Simulation summary

DFT-r2SCAN predicts that Be3Zn2CdSe3Te3 (Cm) has a computed energy gap of 1.48 eV.

DFT-HSE06 predicts that CaV(PO₄)₂ (#12) has a computed energy gap of 3.14 eV.

DFT-r2SCAN gives Mg₄Ag₃Zn (#166) a computed energy gap of 0.00 eV.

DFT-HSE06 predicts that CaPb₂SnBr₈ (#10) has a computed energy gap of 3.11 eV.

DFT-HSE06 predicts that Ag₂CuAl (#99) has a computed energy gap of 0.00 eV.

vdW-DF3-opt1 predicts that TaO (#166) has a computed energy gap of 0.00 eV.

DFT-HSE06 gives CmSbSe (#129) a computed energy gap of 0.00 eV.

DFT-HSE06 predicts that Fe₂Mo₃O₁₂ (#60) has a computed energy gap of 3.91 eV.

r2SCAN+rVV10 predicts that RbBeSnCl5 (C2/c) has a computed energy gap of 2.99 eV.

DFT-r2SCAN predicts that Y₃Ga (#221) has a computed energy gap of 0.00 eV.

DFT-HSE06 predicts that C12H4B2Br2Cl4 (C2/c) has a computed energy gap of 2.69 eV.

DFT-r2SCAN gives La₄Mg₃Ir₂ (#10) a computed energy gap of 0.00 eV.

HISS gives Mn₂FeZn (#123) (remark: doubtful: it relaxed to a cell whose proportions differ from the given one's by over 8%) a computed energy gap of 0.00 eV.

DFT-HSE06 predicts that MgGa2S4 (I-42m) has a computed energy gap of 3.22 eV.

DFT-r2SCAN gives Ba21Si2O5 (Fd-3m) a computed energy gap of 0.00 eV.

TPSSh predicts that ScRhTe (F-43m) has a computed energy gap of 1.01 eV.

DFT-r2SCAN gives MgNb₂Ni₃ (#123) (+1.6% (001) biaxial strain, out-of-plane dimension fixed) a computed energy gap of 0.00 eV.

DFT-PBEsol predicts that CdAlSbTe (#160) (cell parameters taken from CdAlBiTe) has a computed energy gap of 0.71 eV.

DFT-HSE06 predicts that SnWO4 (P21/c) has a computed energy gap of 3.14 eV. Experiment gives SnWO4 (β (cubic), P213) a band gap of 2.7 eV (direct, approximate).

DFT-PBEsol predicts that TaZrC₂ (#160) (cell parameters taken from TaNbC₂) has a computed energy gap of 0.00 eV.

DFT-HSE06 predicts that C₂H₁₂FFeN₆O₈S₂ (#15) has a computed energy gap of 3.27 eV.

r2SCAN+rVV10+SOC gives tetragonal MoB (ε_[001] = +2%, uniaxial) a computed energy gap of 0.00 eV. Measurements on unstrained MoB (α, I41/amd) find a band gap of 0 eV (metallic, no gap).

DFT-HSE06 predicts that Ni₂PdTe₄ (#227) has a computed energy gap of 0.00 eV.

r2SCAN+rVV10 predicts that Na₂AuCoO₄ (#8) (+1.5% (100) biaxial strain, out-of-plane dimension fixed) has a computed energy gap of 1.52 eV.

TASK gives CsRbCaThSe₄ (#10) a computed energy gap of 3.37 eV.

DFT-HSE06 gives K₂MgSnTe₄ (#121) a computed energy gap of 1.76 eV.

DFT-HSE06 predicts that N₃SO₂F (#9) has a computed energy gap of 6.07 eV.

DFT-HSE06 predicts that Sr₂BiInSe₅ (#36) has a computed energy gap of 1.80 eV.

DFT (LDA) gives VN (#109) a computed energy gap of 0.00 eV. Experimentally, VN (NaCl type, Fm-3m) has a band gap of 0 eV (a metal, no gap).

DFT-HSE06 gives Rb₂NpCl₈ (#2) a computed energy gap of 3.51 eV.

HSE06+D3 gives Zn₂AsBr (#122) a computed energy gap of 2.18 eV.

QSGW predicts that LiSc₂TaO₆ (#146) (+2.25% (0001) biaxial strain, out-of-plane dimension fixed) has a computed energy gap of 7.55 eV.